| compound | symmetry | system | method | result | lab value |
|---|---|---|---|---|---|
| LiSr2NF2 | Immm | - | DFT (r2SCAN) | ρ_calc 3.71 g/cc; energy relative to the most stable decomposition products 52 meV per atom; cohesive energy Ec 4.34 eV/atom | - |
| BaMg₂P₂ | P-3m1 | - | r2SCAN+rVV10 | ρ_calc 3.31 g/cc; energy relative to the most stable decomposition products -122 meV per atom; cohesive energy Ec 3.72 eV/atom | - |
| gamma-lithium metaborate | - | - | rev-vdW-DF2 | ρ_calc 2.86 g/cc; energy relative to the most stable decomposition products -31 meV per atom | LiBO2 (P21/c): density = 2.18 g/cm³ |
| Mg2P2Se6 | R-3 | no spin | r2SCAN+rVV10 | ρ_calc 4.07 g/cc; cohesive energy Ec 3.42 eV/atom | - |